First-principles data

Task: estimate the DFT-PBEsol result for the TiMoN (110) surface [I4_1md, tetragonal] (4.4 Å film).
Answer: near-Fermi-level density of states (DOS, window half-width ≈ 0.2 eV) 1.020 states/eV per atom

Task: estimate the DFT-PBE result for delta-yttrium sesquisulfide [P2_1/m, monoclinic].
Answer: E_f -2.11 eV/atom
Measurements on Y2S3 (P21/m) find a formation enthalpy of -1180 kJ/mol (298 K).